Simulation summary

Crystal & Symmetry & System & Method & Remark & Result \\
\hline
Ba2MgSi2O7 & C2/c & K on Ba's site & r2SCAN with HSE06 band edges & further charges may be stable & (0/−) charge transition level above the VBM 1.49 eV; (0/−) charge transition level below the CBM 4.76 eV \\
Li8 N2 Te1 & I4₁md, #109 & N on the Te site (N_Te) & r2SCAN with HSE06 band edges & - & (+/0) charge transition level above the VBM 0.50 eV; (+/0) charge transition level below the CBM 2.89 eV; (0/−) charge transition level above the VBM 0.79 eV; (0/−) charge transition level below the CBM 2.60 eV \\
substitutional W on the Ni site at the NiSi₂(110)/Si(110) interface & - & 1.59×10¹⁴/cm² & r2SCAN & another sort of site lies lower; a nearly equal site gives another shift; an idealized interface; this method failed its lab check & n-type Schottky barrier height 0.33 eV; Schottky barrier height to p-type material, φBp 0.45 eV \\
Cs2GeF6 & Fm-3m & - & HSE06@PBE & - & computed Eg^dir 8.642 eV \\
ordered AlTe₀.₅Se₀.₅ & P6̄m2, #187 & - & HSE06+D3 & without LO-TO splitting & highest optical phonon frequency at Γ 457 1/cm \\
AgZn3(CO3)4 & C2 & - & r2SCAN & - & vibrational free energy F_vib at T = 50 K 100 meV atom⁻¹; vibrational free energy F_vib at T = 100 K 98 meV atom⁻¹; vibrational free energy F_vib at T = 200 K 89 meV atom⁻¹; vibrational free energy F_vib at T = 298 K 74 meV atom⁻¹; vibrational free energy F_vib at T = 600 K -4 meV atom⁻¹; vibrational free energy F_vib at T = 1000 K -156 meV atom⁻¹ \\
pentaniobium trisilicide & I4/mcm, #140 & - & r2SCAN & - & percentage change in lattice constant a for a volume change of 1% 0.30; linear strain along c (%) per 1% increase in volume 0.40 \\
Hf2RhIn & P4/mmm & - & r2SCAN & - & elastic constant C11 214 GPa; elastic constant C12 93.6 GPa; elastic constant C13 91.5 GPa; elastic constant C33 193 GPa; elastic constant C44 55.1 GPa; elastic constant C66 46.5 GPa \\